Simulation summary

With r²SCAN+rVV10, we obtain for P3121 Te(10-10) on P42/nmc HfO2(001) a work of separation (WoS) of 0.306 J/m² and a d_min (film–substrate) of 3.00 Å.